VFe$_{2}$Ni (P4/mmm); r2SCAN; average Bader charge of V 0.96 e; average Bader charge of Fe -0.14 e; average Bader charge of Ni -0.68 e